DFT results

| crystal | symmetry | functional | result |
|---|---|---|---|
| RhI2Cl | C2/c | r2SCAN+rVV10 | unit cell volume (32 atoms) 931.5 Å³ |
| monoclinic BaCd₂As₂ | C2/m, #12 | PET-OMAD-S (machine-learned potential) | unit cell volume (10 atoms) 267.6 Å³ |
| hexagonal WSTe | P6̄m2, #187 | rev-vdW-DF2 | unit cell volume (12 atoms) 262.7 Å³ |
| orthorhombic BaCO₃ | Imm2, #44 | HSE | unit cell volume (Z = 2) 161.8 Å³ |